Computed values

Q: What does ensemble Monte Carlo (on r²SCAN's valleys corrected by HSE06) give for chalcopyrite zinc germanium diarsenide [I-42d, No. 122]?
A: The mean electron velocity over the first 50 nm of travel (E = 100 kV/cm) is 4.82 10⁷ cm/s and the v_drift (electrons, F = 100 kV/cm) is 0.55 10⁷ cm/s.